First-principles data

| Compound | Space group | System | Theory | Seebeck coefficient at 600 K (doping 1e+18 per cm³) [μV/K] | Seebeck coefficient at 600 K (doping 1e+19 per cm³) [μV/K] | Seebeck coefficient at 600 K (doping 1e+20 per cm³) [μV/K] | Seebeck coefficient at 600 K (doping 1e+21 per cm³) [μV/K] |
|---|---|---|---|---|---|---|---|
| Ag2Ga2SeS3 | No. 5 | p-type carriers | HSE06 with spin–orbit coupling | 666 | 469 | 284 | 137 |